When MgCdTe2 [P3m1] is calculated with DFT-PBE, the cell volume is 141.5 Å³ and the number of atoms in the cell is 4.
We ran r2SCAN+rVV10 on C10H14B2Cl4N2O4Pd [P-1] and found that its cell volume is 407.0 Å³ and its number of atoms in the cell is 37.
We ran PET-OMat-S (machine-learned potential) on Pb6HgS6Se [R3m] (remark: doubtful: it relaxed to a cell whose proportions differ from the given one's by over 8%) and found that its cell volume (hexagonal axes, 42 atoms) is 1462 Å³ and its volume per atom is 34.81 Å³.
We ran DFT-HSE06 on ZrSe2 [P21/m] and found that its cell volume (Z = 2) is 139.9 Å³.